Computed values

Task: estimate the SevenNet-0 (machine-learned potential) result for trigonal SrBi₂Se₆ (P3̄1m, trigonal).
Answer: conventional cell volume 294.6 Å³ and number of formula units Z 1

Q: What does PBEsol give for Ba2Ru2Ge (Immm)?
A: The conventional cell volume (Z = 2) is 239.6 Å³.

Q: What does r2SCAN give for KHgI3 (Pm-3m)?
A: The conventional cell volume (Z = 1) is 214.0 Å³.

Task: estimate the r2SCAN+U result for AlVMoO4 (Imma).
Answer: conventional cell volume 301.8 Å³ and number of formula units Z 4

Task: estimate the HSE06 result for Zr2PtNi3Si4 (P-4m2).
Answer: conventional cell volume 140.1 Å³ and number of formula units Z 1

Q: What does PET-OMat-S (machine-learned potential) give for monoclinic HfW₂ZrSi₄ (Pm, monoclinic)?
A: The conventional cell volume is 252.4 Å³ and the number of formula units Z is 2.

Q: What does PET-OMAD-S (machine-learned potential) give for CsCl-type LaMg?
A: The conventional cell volume (2 atoms) is 60.08 Å³.

Q: What does PBEsol give for rhombohedral NaLuSe₂ (R3̄m, rhombohedral)?
A: The conventional cell volume (hexagonal axes, Z = 3) is 287.9 Å³.

Q: What does LDA give for PbMoSe3Te (Pm)?
A: The conventional cell volume is 146.9 Å³ and the number of formula units Z is 1.

Task: estimate the r2SCAN+rVV10 result for monoclinic Sr₃Au₄Sb₂ (C2/m, monoclinic).
Answer: conventional cell volume (18 atoms) 480.1 Å³

Q: What does PBE give for Ag (Fm-3m)?
A: The conventional cell volume is 71.33 Å³ and the number of atoms in the cell is 4.

Task: estimate the PBEsol result for cubic TiFe₂In (Fm3̄m, cubic).
Answer: conventional cell volume 215.0 Å³ and number of atoms in the cell 16

Task: estimate the r2SCAN result for tetragonal Ag₂HgZn (P4/mmm, tetragonal).
Answer: conventional cell volume 70.00 Å³, number of formula units Z 1 and volume per atom 17.50 Å³

Task: estimate the Stillinger-Weber (force field) result for trigonal Cd₆S₅Se (P3m1, trigonal).
Answer: conventional cell volume (Z = 1) 303.5 Å³ and volume per atom 25.29 Å³

Task: estimate the r2SCAN result for orthorhombic LaHfNO₂ (I2₁2₁2₁, orthorhombic).
Answer: conventional cell volume (Z = 4) 278.3 Å³

Q: What does PET-OMat-S (machine-learned potential) give for trigonal V₂Nb (P3̄m1, trigonal)?
A: The conventional cell volume is 93.86 Å³ and the number of formula units Z is 2.

Q: What does r2SCAN give for monoclinic RhAgP₂O₈ (C2/m, monoclinic)?
A: The conventional cell volume (24 atoms) is 287.8 Å³ and the volume per atom is 11.99 Å³.

Task: estimate the PBE+D3(BJ) result for trigonal HfSeS (P3̄m1, trigonal).
Answer: conventional cell volume (Z = 2) 137.0 Å³

Q: What does r2SCAN+rVV10 give for Sc3CdO (Pm-3m)?
A: The conventional cell volume is 85.80 Å³ and the number of atoms in the cell is 5.

Task: estimate the r2SCANh result for triclinic Mg₈Cd₁₅SnS₂₄ (P1, triclinic).
Answer: conventional cell volume (Z = 1) 1182 Å³ and volume per atom 24.62 Å³

Task: estimate the MACE-MPA-0 (machine-learned potential) result for hexagonal ZrPdSi (P6̄2m, hexagonal).
Answer: conventional cell volume (Z = 3) 149.2 Å³

Task: estimate the r2SCAN result for cubic Rb₂SeI₆ (Fm3̄m, cubic).
Answer: conventional cell volume 1522 Å³ and number of atoms in the cell 36

Q: What does PBEsol give for Ba2IrPtO6 (P-3m1)?
A: The conventional cell volume is 149.5 Å³, the number of atoms in the cell is 10 and the volume per atom is 14.95 Å³.

Q: What does HSE06 give for Mg3La3Sc3CdIn2 (Imm2)?
A: The conventional cell volume (24 atoms) is 639.4 Å³.